DFT results

GFN1-xTB (tight binding) gives monoclinic CSi₁₁ in C2, #5 a cell volume V (Z = 2) of 474.2 Å³ and a volume per atom of 19.76 Å³.